Computed values

## rhombohedral Mg2AlVO6 in R3
G0W0 from r2SCAN results
calculated least direct gap by G0W0 with spin-orbit coupling: 4.13 eV
calculated excess of the least direct gap over the band gap by G0W0 with spin-orbit coupling: 0.04 eV

## orthorhombic VMoIrCu in Pmmm
r2SCAN+SOC results
volume: 13.5 Å³ per atom

## cubic PdP3 in Im-3, neutral P vacancy, phosphorus chemical potential at its upper limit
r2SCAN results
unrelaxed formation energy: 1.78 eV
change of net moment: 0.0 μB

## tetragonal Ba2MnSbO6 in I4/mmm
r2SCAN+U results
magnetic moment: 0.40 μB per atom

## rhombohedral Ca2Au15Sb2 in R-3m, 121Sb Mössbauer spectroscopy
r2SCAN results
isomer shift against InSb (Sb): -2.73 mm/s
quadrupole coupling (Sb): 0.80 mm/s
field gradient Vzz (Sb): -1.84 ×10²¹ V/m²
field gradient's asymmetry (Sb): 0.00

## trigonal BaInCrF6 in P3m1
r2SCAN+U results
Curie Weiss temperature: -0.69 K

## monoclinic InAlTe3 in Cc
r2SCAN+rVV10 results
shear modulus: 16 GPa
Young's modulus: 39 GPa

## MgMnO(PO4) in Cc
r2SCAN+U results
mean phonon frequency (Mg): 291 cm-1
mean phonon frequency (Mn): 279 cm-1
mean phonon frequency (P): 642 cm-1
mean phonon frequency (O): 503 cm-1

## rhombohedral InIrSe3 in R-3
r2SCAN results
mean Bader charge (In): 1.10 e
mean Bader charge (Ir): 0.29 e
mean Bader charge (Se): -0.46 e

## cubic Si(110)/rhombohedral RbSmO2(10-14)
r2SCAN+rVV10 results
work of separation: 1.18 J/m²
shortest distance across: 1.65 Å
interface dipole: 3.48 eV

## Y2ScAlN4 in C2/m, Ti substituting for Y, 1 in 8
HSE06 results
remark: doubtful: it includes the strain energy of another functional's geometry
substitution energy: -0.04 eV

## orthorhombic Ba2Co2O5 in Pnma
r2SCAN+U results
magnetic moment: 0.00 μB per atom

## tetragonal Sr5MgGa4 in P4/mmm
r2SCAN results
bulk modulus: 30 GPa

## body-centered cubic W(100)/hexagonal WN(10-10)
r2SCAN+rVV10 results
work of separation: 4.11 J/m²
shortest distance across: 2.03 Å
contact potential: -0.649 eV

## monoclinic Bi(SO4)F in C2/m
r2SCAN results
energy above hull: 12 meV/atom
cohesive energy: 4.17 eV/atom
density: 5.24 g/cm³
formation energy with spin-orbit coupling: -1.588 eV/atom

## orthorhombic Sc2Zn3Ga in Fmmm
r2SCAN results
magnetisation: 0.062 T
spin polarisation at Fermi level: 17 %

## trigonal ScGaO2 in P-3m1
r2SCAN results
magnetic moment: 0.00 μB per atom

## tetragonal Ba2SrRuS6 in I4/m, at a pressure of 3 GPa
HSE06 results
largest spin moment on one atom: 0.000 μB

## hexagonal Ho5Tl3 in P63/mcm
r2SCAN results
interband ε2 (0.5 eV): 42
interband ε2 (0.75 eV): 34
interband ε2 (1 eV): 24
interband ε2 (1.25 eV): 22
interband ε2 (1.5 eV): 22
interband ε2 (2 eV): 19

## triclinic Li2C2O2N8·4H2O in P-1
r2SCAN+rVV10 results
highest phonon frequency: 3653 cm-1
highest longitudinal phonon frequency at gamma: 3653 cm-1
mean phonon frequency: 945 cm-1
Debye temperature of the mean phonon frequency: 1814 K
widest phonon gap: 1677 cm-1
zero point energy: 175.8 meV/atom

## amorphous In51Ge26Si23 oxide
r2SCAN+rVV10 results
remark: a learned potential made the glass; this method failed its lab check; its conductivities tend to be low
Allen-Feldman thermal conductivity (100 K): 0.378 W/(m K)
Allen-Feldman thermal conductivity (150 K): 0.478 W/(m K)
Allen-Feldman thermal conductivity (200 K): 0.542 W/(m K)
Allen-Feldman thermal conductivity (250 K): 0.585 W/(m K)
Allen-Feldman thermal conductivity (400 K): 0.655 W/(m K)
Allen-Feldman thermal conductivity (500 K): 0.677 W/(m K)

## Zr4Ta4Se3S in I4mm, on the lattice of Ti4Ta4Se3S
r2SCAN+D3(BJ) results
lowest optical phonon at the zone centre (negative if imaginary): 80.58 cm⁻¹

## Mn2CrSbO6 in P21/c, (100) surface
r2SCAN+U results
surface energy: 1.32 J/m²

## orthorhombic RbLiBaF4 in Cmcm
r2SCAN results
r2SCAN gap without the coupling: 7.54 eV

## interface between TaC and ZnTe(110)
r2SCAN with HSE06 band edges results
remark: this method failed a lab check: a barrier's change between two contacts on one III–V crystal; this method failed a lab check: a barrier's change between two nitrides or other such compounds on Si or Ge
electron barrier: 1.33 eV
hole barrier: 0.63 eV

## CoNi on amorphous SiO2
r2SCAN results
remark: a learned potential made the glass
effective work function: 4.252 eV
work function of the parted electrode: 4.443 eV
unrelaxed work of separation: 0.701 J/m²

## tetragonal Sr5Te4Se in I4/mmm
r2SCAN with spin–orbit coupling results
undoped Seebeck coefficient (900 K): -406 μV/K

## CaCrO(AsO4) in C2/c
r2SCAN+U results
electron mass (at 8° from the normal to the bc plane): 1.4 m_e
electron mass (along b): 1.9 m_e
electron mass (at 8° from c): 4.9 m_e

## orthorhombic Ta2NiTeSe4 in Cmcm
r2SCAN+rVV10 results
wavelength (dip in reflectance): 390 nm
reflectance (dip in reflectance): 28 %

## orthorhombic SrCa3Ge2 in Pmc21, evaluated at temperature T = 600 K
r2SCAN results
median free path (heat carriers): 6.6 nm
median speed (heat carriers): 2.3 km/s
median lifetime (heat carriers): 2.6 ps

## Tl2PuI4Br2 in C2/m
r2SCAN+rVV10 results
energy above hull: 47 meV/atom
cohesive energy: 2.98 eV/atom
density: 6.27 g/cm³
formation energy with spin-orbit coupling: -1.035 eV/atom

## Mg3Zn4O7 in R3m, +3% biaxial strain in the (0001) plane, other dimensions held
MACE-MPA-0 (machine-learned potential) results
energy relative to the unstrained cell: 18.63 meV/atom
mean in-plane stress, positive in tension: 7.446 GPa